{"compound": "monoclinic Au2CoLa6", "space_group": "P21/c", "method": "r²SCAN", "nearest-neighbour bond length d(La–Co) [angstrom]": 2.64, "nearest-neighbour bond length d(La–Au) [angstrom]": 3.09}
{"compound": "SrRhIrP2", "space_group": "I-4m2", "method": "r²SCAN", "nearest-neighbour bond length d(Ir–P) [angstrom]": 2.35, "nearest-neighbour bond length d(Rh–P) [angstrom]": 2.35, "nearest-neighbour bond length d(Sr–P) [angstrom]": 3.26}
{"compound": "tetragonal PtAc2CsO5", "space_group": "P4/mbm", "method": "r²SCAN", "nearest-neighbour bond length d(Pt–O) [angstrom]": 1.97, "nearest-neighbour bond length d(Ac–O) [angstrom]": 2.48, "nearest-neighbour bond length d(Cs–O) [angstrom]": 2.98}
{"compound": "monoclinic Au3RhMg6", "space_group": "P21/m", "method": "r²SCAN", "nearest-neighbour bond length d(Mg–Rh) [angstrom]": 2.66, "nearest-neighbour bond length d(Mg–Au) [angstrom]": 2.69, "minimum Mg–Mg interatomic distance [angstrom]": 2.89}
{"compound": "triclinic RhGe4P4", "space_group": "P1", "method": "r²SCAN", "nearest-neighbour bond length d(Ge–P) [angstrom]": 2.31, "nearest-neighbour bond length d(Rh–P) [angstrom]": 2.40}
{"compound": "orthorhombic Ti2S", "space_group": "Pnnm", "method": "r²SCAN", "nearest-neighbour bond length d(Ti–S) [angstrom]": 2.43}
{"compound": "rhombohedral GaRu4Zr3", "space_group": "R-3m", "method": "r²SCAN", "nearest-neighbour bond length d(Zr–Ru) [angstrom]": 2.67, "nearest-neighbour bond length d(Ru–Ga) [angstrom]": 2.76}
{"compound": "cubic Mg23Ce6C", "space_group": "Fm-3m", "method": "r²SCAN", "nearest-neighbour bond length d(Ce–C) [angstrom]": 2.63, "minimum Mg–Mg interatomic distance [angstrom]": 2.96}